Al5N2PAs2 [R3m] was studied in DFT-PBEsol, where its unit cell volume (hexagonal axes, Z = 3) equals 508.0 Å³. Be4Te3Se [P-43m] was studied in PET-OMAD-S+D3(BJ) (machine-learned potential), where its volume of the conventional unit cell (8 atoms) equals 160.2 Å³. Within DFT-r2SCAN, AgSbF6 [R-3] (remark: doubtful: it relaxed to a cell whose proportions differ from the given one's by over 8%) is found to have a unit cell volume (hexagonal axes, 24 atoms) of 379.1 Å³. rock-salt NbC [Fm-3m] was studied in DFT-PBEsol, where its cell volume V (8 atoms) equals 87.70 Å³ and its volume per atom equals 10.96 Å³.